Calculated properties

DFT-r2SCAN predicts that C17H17O5P (P21) has a r2SCAN gap without the coupling of 2.12 eV.
DFT-r2SCAN predicts that AgRaBr3 (C2/m) has a r2SCAN gap without the coupling of 3.17 eV.